{"formula": "PtCu2Zn3", "sg": "P-3m1", "xc": "r2SCAN", "plasma frequency [eV]": 7.74, "rms Fermi velocity [×10⁵ m/s]": 10.4, "resistivity times mean free path [×10⁻¹⁶ Ω m²]": 8.82, "lowest plasma frequency [eV]": 7.45, "highest plasma frequency [eV]": 7.88, "resistivity times mean free path along best axis [×10⁻¹⁶ Ω m²]": 8.50}
{"formula": "BiBS3(0001) slab", "sg": "R-3", "xc": "r2SCAN+rVV10", "surface energy [J/m2]": 0.14}
{"formula": "HfTaS2Se2", "case": "two-dimensional (2D) nanosheet, both in-plane lattice constants changed by +2.4%", "xc": "PBEsol", "work function [eV]": 5.04}
{"formula": "Rb3K5Cl8", "sg": "R-3m", "xc": "HSE06", "calculated band gap [eV]": 6.47}
{"formula": "MAX-phase V2GaC", "xc": "r2SCAN", "mean linear thermal expansion (1000 K) [ppm/K]": 9.2, "mean linear thermal expansion (1300 K) [ppm/K]": 9.4}
{"formula": "zinc aluminate spinel", "case": "O interstitial, at the defect's most favorable μ limit", "xc": "r2SCAN with HSE06 band edges", "formation energy with Fermi level at valence band top (charge +1) [eV]": 2.88, "formation energy with Fermi level at valence band top (charge 0) [eV]": 3.92, "formation energy with Fermi level at valence band top (charge -1) [eV]": 7.79, "formation energy with Fermi level at valence band top (charge -2) [eV]": 12.31}
{"formula": "Bi (0001) (R-3m) deposited on InSe (0001) (R3m)", "xc": "r2SCAN+rVV10", "remark": "this method failed a lab check: work of separation", "work of separation [J/m²]": 0.254}
{"formula": "La8Sb3Te4Se", "sg": "R-3m", "xc": "r2SCAN+rVV10", "band centre from the Fermi level (filled shells, Se 4p) [eV]": -4.31}
{"formula": "Ba2CdUO6", "sg": "Fm-3m", "xc": "r2SCAN", "nearest neighbours (U–O) [Å]": 2.07, "nearest neighbours (Cd–O) [Å]": 2.25, "nearest neighbours (Ba–O) [Å]": 3.06}
{"formula": "BaN2 (barium pernitride)", "sg": "I4/mmm", "case": "in the SrN2 lattice", "xc": "PBEsol", "density of states within about 0.2 eV of the Fermi level [states/eV per atom]": 0.477}
{"formula": "zinc-blende GeSi", "case": "Ge-site F", "xc": "r2SCAN with HSE06 band edges", "zero phonon line (hole capture at charge -1) [eV]": 0.56, "emission width at 300 K (hole capture at charge -1) [eV]": 0.22}
{"formula": "Hf2Zr3Se10", "sg": "C2/m", "case": "two-dimensional (2D) nanosheet, 1 monolayer", "xc": "TASK", "surface electron affinity [eV]": 4.75}
{"formula": "SrIn2Cl4", "sg": "C2/m", "xc": "r2SCAN+rVV10", "nearest neighbours (Sr–Cl) [Å]": 2.88, "nearest neighbours (In–Cl) [Å]": 2.95}
{"formula": "ScPt2", "sg": "Fd-3m", "xc": "r2SCAN", "volume [Å³/atom]": 17.4}
{"formula": "CrPa(PO4)2", "sg": "C2/m", "xc": "r2SCAN+U", "electron mass (along b) [m_e]": 30, "electron mass (at 5° from a) [m_e]": 41}
{"formula": "Re2PtC", "sg": "R-3m", "xc": "r2SCAN", "density [g/cm³]": 19.23, "energy above competing phases [meV/atom]": 132, "cohesive energy [eV/atom]": 7.15, "states at Fermi level [per eV per atom]": 0.57}